DFT results

Calculations on AsNaZn in P4/nmm with the relaxation of a second structure type (r2SCAN) yield a ΔEg^DFT (initial phase → half-Heusler) of -0.58 eV and a ΔV/V_initial (initial phase → half-Heusler) of 1.1 %.